Computed values

orthorhombic Ba2AlInO5 (Fmm2) | PBEsol+D3 (remark: doubtful: the cell and its end members may not have kept one structure) | energy of mixing from Ba2In2O5 and Ba2Al2O5 in the I-42m structure -1.650 meV/atom